First-principles data

Hg6(PF6)Te4F3 [R3], no spin; r²SCAN; E_f -1.49 eV per atom
CuRu3 [P4/mmm]; PBEsol; E_f 0.24 eV per atom
SrCdOsO₅ [No. 15]; r²SCAN; E_f -1.67 eV per atom
LaMgAlTe₄ [No. 23]; r²SCAN; E_f -1.11 eV per atom